DFT results

Ru2RhAl3 (space group Cmmm) | r2SCAN | unit cell volume: 158.7 Å³ | number of atoms in the cell: 12
SnCo4Li3O8 (space group C2/m) | PBE+U | unit-cell volume (32 atoms): 312.0 Å³
BaYAs (space group I4/mmm) | r2SCAN | cell volume V (12 atoms): 376.0 Å³ | volume per atom: 31.33 Å³
In2K2I5Br (space group P1) | HISS+SOC | cell volume: 437.2 Å³ | number of formula units Z: 1 | volume per atom: 43.72 Å³
Ag4SO (space group P-43m) | PBEsol | unit cell volume: 124.7 Å³ | number of formula units Z: 1
FeIrGa (space group P-62m) | PBEsol | unit cell volume (9 atoms): 121.8 Å³
Al5P3N2 (space group R3m) | MACE-MPA-0 (machine-learned potential) | unit cell volume (hexagonal axes): 492.8 Å³ | number of atoms in the cell: 30
PtPdF6 (space group P21/c) | r2SCAN | unit cell volume (16 atoms): 216.8 Å³
Zn3Hg2S4Te (space group R3m) | r2SCAN | volume of the conventional unit cell (hexagonal axes, 30 atoms): 708.9 Å³ | volume per atom: 23.63 Å³
Sc2Lu2Si3 (space group P-6m2) | PET-OMAD-S (machine-learned potential) | conventional cell volume (Z = 1): 172.7 Å³
Au2AsPO8 (space group C2) | r²SCAN+D3(BJ)-ATM | unit-cell volume: 342.9 Å³ | number of atoms in the cell: 24
CrMoWNb (space group F-43m) | r2SCAN | volume of the conventional unit cell: 243.0 Å³ | number of formula units Z: 4 | volume per atom: 15.19 Å³